Calculated properties

Sc8PdAg2 (#12)
functional: r2SCAN
mean Bader effective charge QB of Sc: 1.20 e
mean Bader effective charge QB of Pd: -3.48 e
mean Bader effective charge QB of Ag: -3.06 e